compound; symmetry; theory; remark; result
Ca2Ir2Si; C2/c; HSE06 + SOC; -; "undoped carriers of each sign (300 K) 7.4e+20 per cm³; undoped carriers of each sign (600 K) 7.7e+20 per cm³; undoped carriers of each sign (900 K) 8.5e+20 per cm³"
SrLuCuS3; Cmcm; r2SCAN + SOC; -; undoped carriers of each sign (900 K) 6.9e+15 per cm³
Hg2As3Br; C2/c; HSE06 + SOC; -; undoped carriers of each sign (900 K) 1.4e+16 per cm³
Ba2Ge; Pnma; r2SCAN + SOC; The undoped crystal's own electrons and holes change the coefficient by 10 μV/K or more up to 10¹⁸ per cm³ at 300 K, up to 10¹⁹ at 600 K and up to 10²⁰ at 900 K, and the second set's often at heavier doping and lower temperature too. Those values, of which some even have their sign reversed, hang on the gap, and on giving electrons and holes the same relaxation time. r2SCAN usually makes a gap too narrow. HSE06 gives these bands a gap of 0.33 eV; "undoped carriers of each sign (300 K) 2.1e+17 per cm³; undoped carriers of each sign (600 K) 4.4e+18 per cm³; undoped carriers of each sign (900 K) 2e+19 per cm³"